Computed values

Task: estimate the r2SCANh result for Cd₄As₂I₃ (Pa3̄, #205).
Answer: formation energy -0.50 eV atom⁻¹

Task: estimate the r2SCAN meta-GGA result for Sr₂ZnO₃ (Pnma, #62).
Answer: formation energy -2.53 eV atom⁻¹